{"formula": "SnIr6Hf", "sg": "No. 38", "xc": "DFT (PBEsol)", "DOS near EF (about ±0.4 eV) [states/eV per atom]": 0.762, "relative energy E_rel (reference: P4/mmm ordering) [meV per atom]": 11.21}
{"formula": "AuCrTe2", "sg": "Cm", "case": "on the lattice of AgCrTe2", "xc": "r2SCAN meta-GGA", "DOS near EF (about ±0.4 eV) [states/eV per atom]": 0.283, "largest local magnetic moment (spin contribution) [μB]": 3.339}
{"formula": "TiHf3Se4Te4", "sg": "No. 156", "case": "substitutional P impurity at the Se site (P_{Se}) (site 3 of 4), 1 in every 12 substituted", "xc": "rVV10", "DOS near EF (about ±0.4 eV) [states/eV per atom]": 0.342}
{"formula": "PtIrNb2Si2", "sg": "No. 14", "case": "2/2 superlattice", "xc": "TM", "DOS near EF (about ±0.4 eV) [states/eV per atom]": 0.466}
{"formula": "V4C2Si", "sg": "No. 63", "case": "substitutional Ge impurity at the Si site (Ge_{Si}), 1 in every 6 substituted", "xc": "r2SCAN meta-GGA", "DOS near EF (about ±0.4 eV) [states/eV per atom]": 0.570}
{"formula": "Au3PdZr2", "sg": "No. 99", "case": "substitutional Cd impurity at the Pd site (Cd_{Pd}), 1 in every 4 substituted", "xc": "r2SCAN meta-GGA", "DOS near EF (about ±0.4 eV) [states/eV per atom]": 0.461}
{"formula": "Mo2SSe3", "sg": "No. 12", "case": "lattice fixed to that of Zr2SSe3", "xc": "rVV10", "DOS near EF (about ±0.4 eV) [states/eV per atom]": 0.709, "DOS spin polarization near EF [%]": 43.80, "largest local magnetic moment (spin contribution) [μB]": 1.695}
{"formula": "GaAg2GeTe4", "sg": "No. 82", "case": "neutral Ga vacancy (V_{Ga}), supercell of 32 atoms", "xc": "optB86b-vdW", "DOS near EF (about ±0.4 eV) [states/eV per atom]": 0.278}
{"formula": "NbSrO2", "sg": "No. 166", "xc": "PBEsol+U", "DOS near EF (about ±0.4 eV) [states/eV per atom]": 0.446}
{"formula": "Zr2Al4C5", "sg": "No. 166", "xc": "HSE06 hybrid DFT", "DOS near EF (about ±0.4 eV) [states/eV per atom]": 0.105}
{"formula": "Mo3TiTe8", "sg": "No. 25", "case": "neutral F interstitial (F_{i}), supercell of 24 atoms", "xc": "r2SCAN+rVV10", "DOS near EF (about ±0.4 eV) [states/eV per atom]": 0.310}
{"formula": "Mo2SrSi2C", "sg": "No. 123", "case": "substitutional O impurity at the C site (O_{C}), 1 in every 4 substituted", "xc": "vdW-DF3-opt2", "DOS near EF (about ±0.4 eV) [states/eV per atom]": 0.539}
{"formula": "WTaSSe3", "sg": "No. 164", "case": "pressurized to 2 GPa", "xc": "rev-vdW-DF2", "DOS near EF (about ±0.4 eV) [states/eV per atom]": 0.336}
{"formula": "RhFeSrAs2", "sg": "No. 22", "case": "ordered, space group F222", "xc": "DFT (PBEsol)", "remark": "doubtful: it relaxed to a cell whose proportions differ from the given one's by over 8%", "DOS near EF (about ±0.4 eV) [states/eV per atom]": 0.523, "relative energy E_rel (reference: I-4m2 ordering) [meV per atom]": -26.68}
{"formula": "Zn3Mn2Zr", "sg": "No. 123", "xc": "N12", "DOS near EF (about ±0.4 eV) [states/eV per atom]": 0.789, "largest local magnetic moment (spin contribution) [μB]": 3.027}
{"formula": "Sc3P2Bi", "sg": "No. 194", "case": "neutral Sc vacancy (V_{Sc}) (3-fold site), supercell of 36 atoms", "xc": "DFT (PBEsol)", "DOS near EF (about ±0.4 eV) [states/eV per atom]": 0.343}
{"formula": "AlCuIrHf", "sg": "No. 44", "xc": "DFT-LDA", "DOS near EF (about ±0.4 eV) [states/eV per atom]": 0.564}
{"formula": "Cr3Si-type Nb3Si", "xc": "HSEsol", "DOS near EF (about ±0.4 eV) [states/eV per atom]": 0.875}
{"formula": "AlYSi", "sg": "No. 157", "case": "neutral B interstitial (B_{i}), supercell of 27 atoms", "xc": "HSE06 hybrid DFT", "DOS near EF (about ±0.4 eV) [states/eV per atom]": 0.305}
{"formula": "In2Au4BiSb", "sg": "Pmm2", "xc": "DFT (PBEsol)", "DOS near EF (about ±0.4 eV) [states/eV per atom]": 0.377, "alloy formation enthalpy from the Pmma parent compounds InAu2Bi and InAu2Sb [meV per atom]": -2.941}
{"formula": "In2ZnY", "sg": "No. 123", "case": "neutral Zn antisite on the In site (Zn_{In}), supercell of 32 atoms", "xc": "HSE12", "DOS near EF (about ±0.4 eV) [states/eV per atom]": 0.298}
{"formula": "Ag4Ga4SeSTe6", "sg": "Pm", "case": "on the lattice of In4Ga4SeSTe6", "xc": "DFT-LDA", "DOS near EF (about ±0.4 eV) [states/eV per atom]": 0.321}
{"formula": "Fe2UB6", "sg": "No. 71", "xc": "DFT-LDA", "DOS near EF (about ±0.4 eV) [states/eV per atom]": 0.796, "DOS spin polarization near EF [%]": 8.71, "largest local magnetic moment (spin contribution) [μB]": 0.381}
{"formula": "NiCo3Ir", "sg": "No. 44", "xc": "HSE06 hybrid DFT", "DOS near EF (about ±0.4 eV) [states/eV per atom]": 0.410, "largest local magnetic moment (spin contribution) [μB]": 2.154}
{"formula": "Ti2Ru", "sg": "Cmcm", "case": "neutral Ti-on-Ru antisite, 36-atom cell", "xc": "DFT (PBEsol)", "DOS near EF (about ±0.4 eV) [states/eV per atom]": 0.877}
{"formula": "NiAuF6", "sg": "No. 143", "xc": "r2SCAN+rVV10", "DOS near EF (about ±0.4 eV) [states/eV per atom]": 0.294, "DOS spin polarization near EF [%]": -21.51, "largest local magnetic moment (spin contribution) [μB]": 1.685, "relative energy E_rel (reference: R-3 ordering) [meV per atom]": 6.976}
{"formula": "Bi3Pd4In", "sg": "No. 44", "xc": "vdW-DF-cx", "DOS near EF (about ±0.4 eV) [states/eV per atom]": 0.496}
{"formula": "MoTa", "sg": "No. 99", "case": "neutral N interstitial (N_{i}), supercell of 24 atoms", "xc": "r2SCAN+SOC", "DOS near EF (about ±0.4 eV) [states/eV per atom]": 0.524}
{"formula": "PtPd3S8", "sg": "No. 164", "xc": "r2SCAN+D3(BJ)", "DOS near EF (about ±0.4 eV) [states/eV per atom]": 0.255, "frequency of the highest optical mode at Γ in the computed cell [1/cm]": 347.8, "alloy formation enthalpy from the P-3m1 parent compounds PdS2 and PtS2 [meV per atom]": 2.184}
{"formula": "AlFeO4", "sg": "No. 14", "xc": "r2SCAN meta-GGA", "remark": "not the ground state", "DOS near EF (about ±0.4 eV) [states/eV per atom]": 0.128, "DOS spin polarization near EF [%]": -66.21, "largest local magnetic moment (spin contribution) [μB]": 2.282}
{"formula": "Al2AuZr", "sg": "No. 123", "xc": "rVV10", "DOS near EF (about ±0.4 eV) [states/eV per atom]": 0.405}
{"formula": "PdLa2Sb2", "sg": "No. 186", "case": "neutral La vacancy (V_{La}) (site 1 of 2), supercell of 40 atoms", "xc": "DFT (PBEsol)", "DOS near EF (about ±0.4 eV) [states/eV per atom]": 0.386}